DFT results

When Hf2MnB2 (hafnium manganese boride) [P4/mbm, #127] is calculated with r2SCAN, the quadrupole coupling size (Mn) is 24.7 MHz, the highest NQR line (Mn) is 7.42 MHz, the field gradient Vzz (B) is -0.21 ×10²¹ V/m², the field gradient's asymmetry (B) is 0.20, the quadrupole coupling size (B) is 0.207 MHz and the highest NQR line (B) is 0.104 MHz.
We ran r2SCAN on the Ti-Mn compound Ti2Mn [I4/mmm, #139] and found that its quadrupole coupling size (Mn) is 4.81 MHz and its highest NQR line (Mn) is 1.44 MHz.
We ran r2SCAN+U on MgIn2CrF6 (magnesium indium chromium fluoride) [I4/mmm, #139] and found that its quadrupole coupling size (In) is 11.2 MHz, its highest NQR line (In) is 1.87 MHz, its field gradient Vzz (Cr) is 9.88 ×10²¹ V/m², its field gradient's asymmetry (Cr) is 0.00, its quadrupole coupling size (Cr) is 35.8 MHz and its highest NQR line (Cr) is 17.9 MHz.
When AlB2-type ThNi2 is calculated with r2SCAN, the quadrupole coupling size (Ni) is 16.7 MHz and the highest NQR line (Ni) is 8.35 MHz.
We ran r2SCAN on CsAsO3 [P21/c] and found that its quadrupole coupling size (As) is 137 MHz and its highest NQR line (As) is 72.1 MHz.
We ran r2SCAN on Sc2MnAl [P4/mmm] and found that its quadrupole coupling size (Mn) is 11.7 MHz, its highest NQR line (Mn) is 3.52 MHz, its field gradient Vzz (Al) is -0.54 ×10²¹ V/m², its field gradient's asymmetry (Al) is 0.00, its quadrupole coupling size (Al) is 1.91 MHz and its highest NQR line (Al) is 0.572 MHz.
When mitscherlichite (K2CuCl4·2H2O) is calculated with r2SCAN+U, the quadrupole coupling size (Cu) is 89.0 MHz, the highest NQR line (Cu) is 44.8 MHz, the field gradient Vzz (O) is -16.1 ×10²¹ V/m², the field gradient's asymmetry (O) is 0.43, the quadrupole coupling size (O) is 9.95 MHz and the highest NQR line (O) is 2.89 MHz.
When the Sr-Ga-Al compound SrGa3Al4 [P4/mmm, #123] is calculated with r2SCAN, the quadrupole coupling size (Al) is 5.19 MHz and the highest NQR line (Al) is 1.52 MHz.
We ran r2SCAN on Y5Cu2Sb (yttrium copper antimonide) [I4/mcm, #140] and found that its quadrupole coupling size (Sb) is 41.3 MHz and its highest NQR line (Sb) is 12.4 MHz.
We ran r2SCAN on SrNiIrP2 (strontium nickel iridium phosphide) [I-4m2, #119] and found that its quadrupole coupling size (Ni) is 14.9 MHz, its highest NQR line (Ni) is 7.47 MHz, its field gradient Vzz (P) is -1.04 ×10²¹ V/m² and its field gradient's asymmetry (P) is 0.37.
When Na2Ba2BiSb (sodium barium bismuth antimonide) [P-6m2, #187] is calculated with r2SCAN+rVV10, the quadrupole coupling size (Bi) is 45.5 MHz, the highest NQR line (Bi) is 7.59 MHz, the field gradient Vzz (Sb) is 0.97 ×10²¹ V/m², the field gradient's asymmetry (Sb) is 0.00, the quadrupole coupling size (Sb) is 12.7 MHz and the highest NQR line (Sb) is 3.81 MHz.
We ran r2SCAN on Au7GeBi2 [P-4m2] and found that its quadrupole coupling size (Bi) is 133 MHz and its highest NQR line (Bi) is 22.0 MHz.
We ran r2SCAN+U on NaMoP2O7 [P21/c, #14] and found that its quadrupole coupling size (Mo) is 0.354 MHz and its highest NQR line (Mo) is 0.101 MHz.
When LaMg2Ag2 [I4/mmm] is calculated with r2SCAN, the quadrupole coupling size (Mg) is 3.83 MHz, the highest NQR line (Mg) is 1.15 MHz, the field gradient Vzz (Ag) is -5.94 ×10²¹ V/m² and the field gradient's asymmetry (Ag) is 0.00.
We ran r2SCAN+rVV10 on RbH2SI [Pmma, #51] and found that its quadrupole coupling size (H) is 0.132 MHz, its highest NQR line (H) is 0.104 MHz, its field gradient Vzz (S) is -19.7 ×10²¹ V/m², its field gradient's asymmetry (S) is 0.67, its quadrupole coupling size (S) is 33.1 MHz and its highest NQR line (S) is 17.8 MHz.
We ran r2SCAN on K6TiF12 (potassium titanium fluoride) [R-3, #148] and found that its quadrupole coupling size (Ti) is 7.25 MHz and its highest NQR line (Ti) is 1.55 MHz.
When RbInI3 (rubidium indium iodide) [P-1, #2] is calculated with r2SCAN+rVV10, the quadrupole coupling size (In) is 231 MHz and the highest NQR line (In) is 38.1 MHz.
We ran r2SCAN+rVV10 on CuGaTeSe [Cc, #9] and found that its quadrupole coupling size (Ga) is 1.61 MHz, its highest NQR line (Ga) is 0.849 MHz, its field gradient Vzz (Te) is -28.1 ×10²¹ V/m², its field gradient's asymmetry (Te) is 0.66, its field gradient Vzz (Se) is -16.0 ×10²¹ V/m² and its field gradient's asymmetry (Se) is 0.88.
When LaCoCuGa2 [P4/nmm] is calculated with r2SCAN, the quadrupole coupling size (Co) is 14.6 MHz, the highest NQR line (Co) is 3.13 MHz, the field gradient Vzz (Cu) is 1.90 ×10²¹ V/m², the field gradient's asymmetry (Cu) is 0.00, the quadrupole coupling size (Cu) is 10.1 MHz and the highest NQR line (Cu) is 5.06 MHz.
We ran r2SCAN on Sc5Zn2Sb (scandium zinc antimonide) [I4/mcm, #140] and found that its quadrupole coupling size (Sb) is 65.2 MHz and its highest NQR line (Sb) is 19.6 MHz.
When Li2Pt3B (lithium platinum boride) [P4332, #212] is calculated with r2SCAN, the quadrupole coupling size (B) is 0.748 MHz and the highest NQR line (B) is 0.374 MHz.
We ran r2SCAN+rVV10 on CsGeH [P21/m, #11] and found that its quadrupole coupling size (Ge) is 36.9 MHz, its highest NQR line (Ge) is 6.12 MHz, its field gradient Vzz (H) is 1.03 ×10²¹ V/m², its field gradient's asymmetry (H) is 0.01, its quadrupole coupling size (H) is 0.071 MHz and its highest NQR line (H) is 0.053 MHz.
When BiAlO3 (bismuth aluminum oxide) [R3m, #160] is calculated with r2SCAN, the quadrupole coupling size (Al) is 1.58 MHz, the highest NQR line (Al) is 0.473 MHz, the field gradient Vzz (O) is -2.86 ×10²¹ V/m², the field gradient's asymmetry (O) is 0.49, the quadrupole coupling size (O) is 1.77 MHz and the highest NQR line (O) is 0.509 MHz.
When Rb4MnS4 (rubidium manganese sulfide) [P42/nmc, #137] is calculated with r2SCAN+rVV10, the quadrupole coupling size (Mn) is 50.1 MHz, the highest NQR line (Mn) is 13.8 MHz, the field gradient Vzz (S) is 10.7 ×10²¹ V/m², the field gradient's asymmetry (S) is 0.49, the quadrupole coupling size (S) is 18.0 MHz and the highest NQR line (S) is 9.38 MHz.
When the Y-Ag-Al compound YAgAl [Pnma, #62] is calculated with r2SCAN, the quadrupole coupling size (Al) is 7.17 MHz and the highest NQR line (Al) is 2.15 MHz.
When CaPdCuP2 [I-4m2] is calculated with r2SCAN, the quadrupole coupling size (Cu) is 0.649 MHz, the highest NQR line (Cu) is 0.324 MHz, the field gradient Vzz (P) is 6.45 ×10²¹ V/m² and the field gradient's asymmetry (P) is 0.08.
When TaNiSi [Pnma] is calculated with r2SCAN, the quadrupole coupling size (Ni) is 7.84 MHz, the highest NQR line (Ni) is 3.95 MHz, the field gradient Vzz (Si) is 1.99 ×10²¹ V/m² and the field gradient's asymmetry (Si) is 0.03.
We ran r2SCAN on BaNi2Ga [R-3m] and found that its quadrupole coupling size (Ni) is 17.8 MHz, its highest NQR line (Ni) is 8.92 MHz, its field gradient Vzz (Ga) is 13.2 ×10²¹ V/m², its field gradient's asymmetry (Ga) is 0.00, its quadrupole coupling size (Ga) is 54.4 MHz and its highest NQR line (Ga) is 27.2 MHz.
We ran r2SCAN+U on Cs2TlVOF5 [I4mm] and found that its quadrupole coupling size (O) is 1.03 MHz and its highest NQR line (O) is 0.310 MHz.
When the Cr-Ir-Pd compound CrIrPd2 [P4/mmm, #123] is calculated with r2SCAN, the quadrupole coupling size (Pd) is 53.3 MHz and the highest NQR line (Pd) is 15.2 MHz.
When the Ca-Au-Zn-Al compound CaAuZnAl2 [Imm2, #44] is calculated with r2SCAN, the quadrupole coupling size (Zn) is 2.53 MHz and the highest NQR line (Zn) is 0.709 MHz.
When ordered Rb0.5Na0.5NiCl4 [R-3, #148] is calculated with r2SCAN+U+rVV10, the quadrupole coupling size (Na) is 0.211 MHz, the highest NQR line (Na) is 0.105 MHz, the field gradient Vzz (Ni) is 0.133 ×10²¹ V/m², the field gradient's asymmetry (Ni) is 0.61, the quadrupole coupling size (Ni) is 0.521 MHz and the highest NQR line (Ni) is 0.276 MHz.